compound & symmetry & method & remark & result \\
\hline
NbZn$_{2}$Si & P4/mmm, no. 123 & optB86b-vdW & - & unit-cell volume 58.94 Å³; number of formula units Z 1 \\
NbSb & Cmcm, no. 63 & r2SCAN & - & conventional cell volume (Z = 4) 185.0 Å³ \\
WFeBi$_{2}$ & C2/m, no. 12 & r2SCAN+rVV10 & - & cell volume V (Z = 4) 362.9 Å³; volume per atom 22.68 Å³ \\
Ba$_{2}$Zn$_{2}$As$_{2}$O & C2/m, no. 12 & r2SCAN & - & cell volume V 318.8 Å³; number of atoms in the cell 14; volume per atom 22.77 Å³ \\
FeBi & Cmcm, no. 63 & PBE & not the ground state & unit cell volume 165.1 Å³; number of atoms in the cell 8; volume per atom 20.64 Å³ \\
Nb8Ru & I4/mmm & PBEsol & - & unit-cell volume 304.2 Å³; number of formula units Z 2 \\
Ba2IrTaO6 & Fm-3m & r2SCAN & - & unit cell volume 534.8 Å³; number of formula units Z 4 \\
RbFeSe2 & C2/c & r2SCAN+rVV10 & - & cell volume (Z = 4) 463.8 Å³ \\